Ag2ZnSnTe4 [I-4] (+0.75% biaxial strain in the (001) plane) was studied in LDA, where its minimum optical phonon frequency ω_min at the Γ point (imaginary modes negative) equals 32.12 cm^-1.
Zr2CoSi2 [C2/m] (-0.8% uniaxial strain along [010]) was studied in PBEsol, where its minimum optical phonon frequency ω_min at the Γ point (imaginary modes negative) equals 122.6 cm^-1.